Mg3NbAu4 (P4/mmm), -1% biaxial strain in the (001) plane by DFT-PBEsol (remark: doubtful: the k-mesh, or the interpolation on it, may be too coarse) → density of states within about 0.2 eV of the Fermi level 0.422 states/eV per atom
CaRhCoP2 (I-4m2), +1.5% biaxial strain in the (100) plane by DFT-r2SCAN → density of states within about 0.2 eV of the Fermi level 0.467 states/eV per atom, spin polarisation near the Fermi level 28.89 %, largest spin moment on one atom 1.000 μB